r²SCAN run on Th3P4-type trizirconium tetranitride finished: single-axis rms displacement u_rms (Zr, 298 K) = 0.059 angstrom, single-axis rms displacement u_rms (N, 298 K) = 0.066 angstrom